DFT results

r²SCAN predicts that Mg$_{2}$Pd$_{9}$Sb (space group #123) has a states at Fermi level with spin-orbit coupling of 0.80 per eV per atom.
PBEsol gives ordered In$_{0.25}$Al$_{0.75}$P$_{0.25}$As$_{0.75}$ (space group #25) (P = 8 GPa) (remark: without LO-TO splitting) a highest zone-center phonon frequency of 454 cm⁻¹.
r²SCAN gives LuSn$_{2}$ (space group #63) a rms displacement along one axis at 0 K (Lu) of 0.035 Å and a rms displacement along one axis at 0 K (Sn) of 0.040 Å.
r²SCAN+rVV10 predicts that Ba$_{2}$Mg$_{2}$Sb$_{3}$ (space group #12) has a volume of 34 Å³ per atom.
r²SCAN gives MoW2Se3Te3 (space group P3m1) a calculated band gap of 0.0 eV.
r²SCAN+rVV10 predicts that TiTe$_{3}$ (space group #11) has a mean interband ε2 from 800 to 2500 nm of 17.
r²SCAN predicts that half-Heusler TiIrAs (evaluated at temperature T = 600 K) has a cubic forces at classical thermal displacements percent of harmonic of 19, a four phonon percent of heat carrying phonons scattering of 5 and a tunnelling percent of conductivity of 1.
HSE06 + SOC predicts that n-type carriers in Ba$_{2}$Ca(BO$_{3}$)$_{2}$ (space group #12) has a Seebeck coefficient at 300 K (doping 1e+18 per cm³) of -464 μV/K, a Seebeck coefficient at 300 K (doping 1e+19 per cm³) of -270 μV/K, a Seebeck coefficient at 300 K (doping 1e+20 per cm³) of -104 μV/K and a Seebeck coefficient at 300 K (doping 1e+21 per cm³) of -26 μV/K.
r²SCAN gives substitutional Se on the I site (Se$_{\mathrm{I}}$) (6-fold site) in AgHgSI (space group #51) (on 1 of 8 sublattice sites) a lattice constant a of 9.921 Å, a lattice constant b of 4.651 Å, a lattice constant c of 10.17 Å, a mean distance from the doped site to its 6 nearest neighbours of 3.080 Å and a change in volume per atom of -1.853 %.
r²SCAN+D3(BJ) gives Bi$_{6}$S$_{2}$Se$_{2}$Te$_{5}$ (space group #12) a density of 7.261 g/cm³, a mean distance to the nearest neighbour of 2.926 Å, a lattice constant a of 22.03 Å, a lattice constant b of 4.248 Å, a lattice constant c of 10.67 Å and a β of the conventional cell of 104.5 °.
r²SCAN gives ordered Zr$_{0.5}$Ti$_{0.5}$Rh$_{3}$ (space group #194) a reflectance (450 nm) of 62 %, a reflectance (550 nm) of 61 %, a reflectance (633 nm) of 59 % and a reflectance (650 nm) of 58 %.
r²SCAN+U predicts that Sr$_{4}$HfV$_{3}$O$_{12}$ (space group #58) has a density of 6.00 g/cm³ and an energy above competing phases of 24 meV/atom.
r²SCAN predicts that Mg$_{3}$V$_{2}$Al$_{18}$ (space group #227) (remark: without LO-TO splitting) has a highest zone-center phonon frequency of 423 cm⁻¹.
r²SCAN shifted to the HSE06 gap predicts that K$_{2}$TiO$_{2}$S (space group #15) has a refractive index at long wavelengths of 1.94, an electronic permittivity of 3.78, a refractive index at 589 nm of 2.01, a birefringence at long wavelengths of 0.184, a birefringence at 589 nm of 0.232 and a Abbe number of 20.
r²SCAN predicts that Ti$_{2}$NbPt (space group #40) has a bulk modulus of 182 GPa.
r²SCAN gives CoPd$_{6}$Cu (space group #123) a field gradient Vzz (Co) of -3.04 ×10²¹ V/m², a field gradient's asymmetry (Co) of 0.00, a quadrupole coupling size (Co) of 30.9 MHz, a highest NQR line (Co) of 6.62 MHz and a field gradient Vzz (Cu) of -0.03 ×10²¹ V/m².